DFT results

r2SCAN gives nickel monosilicide (Pmmn) a magnetic moment per formula unit of 0.00 μB.